Simulation summary

crystal & symmetry & system & theory & remark & result \\
\hline
thallium gallium diselenide (TlGaSe$_{2}$) & I4/mcm & conduction electrons & r²SCAN + SOC & The undoped crystal's own electrons and holes change the coefficient by 10 μV/K or more up to 10¹⁸ per cm³ at 600 K and up to 10¹⁹ at 900 K, and the second set's often at heavier doping and lower temperature too. Those values hang on the gap, and on giving electrons and holes the same relaxation time. r2SCAN usually makes a gap too narrow. HSE06 gives these bands a gap of 0.73 eV & (PF/τ)_max (300 K, abs(S) ≥ 100 μV/K) 2.9 ×10¹⁰ W/(m K² s); (PF/τ)_max (600 K, abs(S) ≥ 100 μV/K) 11 ×10¹⁰ W/(m K² s) \\
Cu$_{3}$RbS$_{2}$ & C2/m & conduction electrons & r²SCAN + SOC & The undoped crystal's own electrons and holes change the coefficient by 10 μV/K or more up to 10¹⁸ per cm³ at 900 K, and the second set's often at heavier doping and lower temperature too. Those values hang on the gap, and on giving electrons and holes the same relaxation time. r2SCAN usually makes a gap too narrow. HSE06 gives these bands a gap of 1.54 eV & highest power factor normalised by the relaxation time at 300 K 2.1 ×10¹⁰ W/(m K² s); highest power factor normalised by the relaxation time at 600 K 9.2 ×10¹⁰ W/(m K² s); highest power factor normalised by the relaxation time at 900 K 21 ×10¹⁰ W/(m K² s) \\
V$_{2}$Zn$_{4}$O$_{9}$ & P2$_{1}$ & conduction electrons & HSE06 hybrid DFT & - & highest power factor normalised by the relaxation time at 300 K 5.5 ×10¹⁰ W/(m K² s); highest power factor normalised by the relaxation time at 600 K 6.9 ×10¹⁰ W/(m K² s); highest power factor normalised by the relaxation time at 900 K 6.9 ×10¹⁰ W/(m K² s) \\
PtZnSr$_{3}$O$_{6}$ & R$\bar{3}$c & holes & HSE06 + SOC & - & highest power factor normalised by the relaxation time at 300 K 13 ×10¹⁰ W/(m K² s); highest power factor normalised by the relaxation time at 600 K 12 ×10¹⁰ W/(m K² s); highest power factor normalised by the relaxation time at 900 K 9.6 ×10¹⁰ W/(m K² s) \\
NbAgCs$_{2}$S$_{4}$ & Fddd & conduction electrons & r²SCAN + SOC & - & highest power factor normalised by the relaxation time at 300 K 8.8 ×10¹⁰ W/(m K² s); highest power factor normalised by the relaxation time at 600 K 13 ×10¹⁰ W/(m K² s); highest power factor normalised by the relaxation time at 900 K 14 ×10¹⁰ W/(m K² s) \\
Ta$_{2}$MgN$_{4}$ & Cmcm & conduction electrons & r²SCAN + SOC & The undoped crystal's own electrons and holes change the coefficient by 10 μV/K or more up to 10¹⁸ per cm³ at 900 K, and the second set's often at heavier doping and lower temperature too. Those values hang on the gap, and on giving electrons and holes the same relaxation time. r2SCAN usually makes a gap too narrow. HSE06 gives these bands a gap of 1.29 eV & highest power factor normalised by the relaxation time at 300 K 5.2 ×10¹⁰ W/(m K² s); highest power factor normalised by the relaxation time at 600 K 15 ×10¹⁰ W/(m K² s); highest power factor normalised by the relaxation time at 900 K 28 ×10¹⁰ W/(m K² s) \\
Cu2O3 & Fdd2 & electrons & r²SCAN + SOC & The undoped crystal's own electrons and holes change the coefficient by 10 μV/K or more up to 10¹⁸ per cm³ at 300 K, up to 10²⁰ at 600 K and up to 10²⁰ at 900 K, and the second set's often at heavier doping and lower temperature too. Those values hang on the gap, and on giving electrons and holes the same relaxation time. r2SCAN usually makes a gap too narrow. HSE06 gives these bands a gap of 1.52 eV & highest power factor normalised by the relaxation time at 300 K 15 ×10¹⁰ W/(m K² s); highest power factor normalised by the relaxation time at 600 K 32 ×10¹⁰ W/(m K² s); highest power factor normalised by the relaxation time at 900 K 45 ×10¹⁰ W/(m K² s) \\
InMg$_{2}$CuSe$_{4}$ & Cm & holes & HSE06 + SOC & - & highest power factor normalised by the relaxation time at 300 K 10 ×10¹⁰ W/(m K² s); highest power factor normalised by the relaxation time at 600 K 24 ×10¹⁰ W/(m K² s); highest power factor normalised by the relaxation time at 900 K 37 ×10¹⁰ W/(m K² s) \\
BiSeO$_{3}$Cl & P2$_{1}$2$_{1}$2$_{1}$ & holes & r²SCAN + SOC & The holes are so heavy that they may hop rather than move in bands, which the calculation assumes & highest power factor normalised by the relaxation time at 300 K 7.4 ×10¹⁰ W/(m K² s); highest power factor normalised by the relaxation time at 600 K 8.6 ×10¹⁰ W/(m K² s); highest power factor normalised by the relaxation time at 900 K 8.9 ×10¹⁰ W/(m K² s) \\
silver titanium phosphate (AgTi$_{2}$(PO$_{4}$)$_{3}$) & R$\bar{3}$c & holes & HSE06 + SOC & - & highest power factor normalised by the relaxation time at 300 K 11 ×10¹⁰ W/(m K² s); highest power factor normalised by the relaxation time at 600 K 17 ×10¹⁰ W/(m K² s); highest power factor normalised by the relaxation time at 900 K 16 ×10¹⁰ W/(m K² s) \\
InCdSbSe & R3m & holes & r²SCAN + SOC & The undoped crystal's own electrons and holes change the coefficient by 10 μV/K or more up to 10¹⁸ per cm³ at 300 K, up to 10¹⁹ at 600 K and up to 10²⁰ at 900 K, and the second set's often at heavier doping and lower temperature too. Those values, of which some even have their sign reversed, hang on the gap, and on giving electrons and holes the same relaxation time. r2SCAN usually makes a gap too narrow. HSE06 gives these bands a gap of 0.18 eV & highest power factor normalised by the relaxation time at 300 K 3.2 ×10¹⁰ W/(m K² s); highest power factor normalised by the relaxation time at 600 K 8.6 ×10¹⁰ W/(m K² s); highest power factor normalised by the relaxation time at 900 K 17 ×10¹⁰ W/(m K² s) \\
BiAg$_{2}$O$_{3}$ & Pnn2 & holes & HSE06 + SOC & - & highest power factor normalised by the relaxation time at 300 K 4.4 ×10¹⁰ W/(m K² s); highest power factor normalised by the relaxation time at 600 K 12 ×10¹⁰ W/(m K² s); highest power factor normalised by the relaxation time at 900 K 20 ×10¹⁰ W/(m K² s) \\
CuK$_{5}$Sb$_{2}$ & R$\bar{3}$m & holes & r²SCAN + SOC & The undoped crystal's own electrons and holes change the coefficient by 10 μV/K or more up to 10¹⁸ per cm³ at 900 K, and the second set's often at heavier doping and lower temperature too. Those values hang on the gap, and on giving electrons and holes the same relaxation time. r2SCAN usually makes a gap too narrow. HSE06 gives these bands a gap of 1.34 eV & highest power factor normalised by the relaxation time at 300 K 6.4 ×10¹⁰ W/(m K² s); highest power factor normalised by the relaxation time at 600 K 13 ×10¹⁰ W/(m K² s); highest power factor normalised by the relaxation time at 900 K 15 ×10¹⁰ W/(m K² s) \\
SmTlSe$_{2}$ & R$\bar{3}$m & conduction electrons & HSE06 hybrid DFT & - & highest power factor normalised by the relaxation time at 300 K 25 ×10¹⁰ W/(m K² s); highest power factor normalised by the relaxation time at 600 K 55 ×10¹⁰ W/(m K² s); highest power factor normalised by the relaxation time at 900 K 86 ×10¹⁰ W/(m K² s) \\
Al$_{2}$ZnTeSe$_{3}$ & P1 & conduction electrons & r²SCAN + SOC & - & (PF/τ)_max (300 K, abs(S) ≥ 100 μV/K) 2.7 ×10¹⁰ W/(m K² s); (PF/τ)_max (600 K, abs(S) ≥ 100 μV/K) 17 ×10¹⁰ W/(m K² s) \\
BiCa$_{2}$SbO$_{6}$ & R3 & conduction electrons & r²SCAN + SOC & - & highest power factor normalised by the relaxation time at 300 K 11 ×10¹⁰ W/(m K² s); highest power factor normalised by the relaxation time at 600 K 30 ×10¹⁰ W/(m K² s); highest power factor normalised by the relaxation time at 900 K 43 ×10¹⁰ W/(m K² s) \\
AgCu2TaSe4 & P-42m & electrons & HSE06 + SOC & - & (PF/τ)_max (300 K, abs(S) ≥ 100 μV/K) 12 ×10¹⁰ W/(m K² s) \\
Sn$_{2}$Ni$_{2}$NbSc & R3m & conduction electrons & HSE06 + SOC & - & highest power factor normalised by the relaxation time at 300 K 18 ×10¹⁰ W/(m K² s); highest power factor normalised by the relaxation time at 600 K 43 ×10¹⁰ W/(m K² s); highest power factor normalised by the relaxation time at 900 K 67 ×10¹⁰ W/(m K² s) \\
SrSnP$_{2}$O$_{8}$ & C2/c & holes & r²SCAN + SOC & - & highest power factor normalised by the relaxation time at 300 K 8.2 ×10¹⁰ W/(m K² s); highest power factor normalised by the relaxation time at 600 K 18 ×10¹⁰ W/(m K² s); highest power factor normalised by the relaxation time at 900 K 21 ×10¹⁰ W/(m K² s) \\
ZnMg$_{2}$S$_{3}$ & Cc & conduction electrons & r²SCAN + SOC & - & (PF/τ)_max (300 K, abs(S) ≥ 100 μV/K) 2.1 ×10¹⁰ W/(m K² s); (PF/τ)_max (600 K, abs(S) ≥ 100 μV/K) 5.8 ×10¹⁰ W/(m K² s); (PF/τ)_max (900 K, abs(S) ≥ 100 μV/K) 27 ×10¹⁰ W/(m K² s) \\
WScN$_{3}$ & R3c & holes & r²SCAN + SOC & - & highest power factor normalised by the relaxation time at 300 K 56 ×10¹⁰ W/(m K² s); highest power factor normalised by the relaxation time at 600 K 75 ×10¹⁰ W/(m K² s); highest power factor normalised by the relaxation time at 900 K 74 ×10¹⁰ W/(m K² s) \\
CaPd3O4 & Pm-3n & holes & r²SCAN + SOC & The undoped crystal's own electrons and holes change the coefficient by 10 μV/K or more up to 10²⁰ per cm³ at 300 K, up to 10²¹ at 600 K and up to 10²¹ at 900 K, and the second set's often at heavier doping and lower temperature too. Those values, of which some even have their sign reversed, hang on the overlap, and on giving electrons and holes the same relaxation time. r2SCAN can close a real gap & highest power factor normalised by the relaxation time at 300 K 19 ×10¹⁰ W/(m K² s); highest power factor normalised by the relaxation time at 600 K 32 ×10¹⁰ W/(m K² s); highest power factor normalised by the relaxation time at 900 K 30 ×10¹⁰ W/(m K² s) \\
Hg$_{3}$Cs$_{2}$S$_{4}$ & Ibam & holes & r²SCAN + SOC & The holes are so heavy that they may hop rather than move in bands, which the calculation assumes & highest power factor normalised by the relaxation time at 300 K 9.0 ×10¹⁰ W/(m K² s); highest power factor normalised by the relaxation time at 600 K 15 ×10¹⁰ W/(m K² s); highest power factor normalised by the relaxation time at 900 K 19 ×10¹⁰ W/(m K² s) \\
tolovkite (IrSbS) & - & holes & r²SCAN + SOC & - & highest power factor normalised by the relaxation time at 300 K 17 ×10¹⁰ W/(m K² s); highest power factor normalised by the relaxation time at 600 K 36 ×10¹⁰ W/(m K² s); highest power factor normalised by the relaxation time at 900 K 49 ×10¹⁰ W/(m K² s) \\